DFT results

compound, space group, method, result
orthorhombic BrI₃K₂Sn, "Immm, no. 71", PBEsol, unit cell volume 615.4 Å³; number of atoms in the cell 14
Nb7Au, P4/mmm, mBEEF, unit cell volume (8 atoms) 139.5 Å³; volume per atom 17.44 Å³
monoclinic AlInS₂, "Cm, no. 8", PBEsol, unit cell volume (16 atoms) 374.1 Å³
sphalerite TeZn, -, bond-order (force field), unit cell volume (Z = 4) 219.1 Å³
monoclinic C₃Ga₃Nb₄W₂, "C2/c, no. 15", r2SCAN, unit cell volume (Z = 4) 671.5 Å³
orthorhombic Co₄CuFePt₆, "Pmm2, no. 25", SevenNet-l3i5 (machine-learned potential), unit cell volume (12 atoms) 161.8 Å³
cubic Cr₃Si, "Pm3̄n, no. 223", r2SCAN, unit cell volume 89.91 Å³; number of formula units Z 2
tetragonal MoO₃, "P4/nmm, no. 129", PBEsol, unit cell volume (8 atoms) 112.0 Å³
monoclinic MnNbTi₃, "C2/m, no. 12", r2SCAN, unit cell volume 326.2 Å³; number of atoms in the cell 20
orthorhombic AgLaNSn, "Cmcm, no. 63", PBEsol, unit cell volume 308.3 Å³; number of formula units Z 4
tetragonal Co₂RuTa, "I4/mmm, no. 139", r2SCAN, unit cell volume 101.6 Å³; number of formula units Z 2
hexagonal Cu₃Hf₂Zr₃, "P6₃/mcm, no. 193", r2SCAN, unit cell volume (Z = 2) 298.1 Å³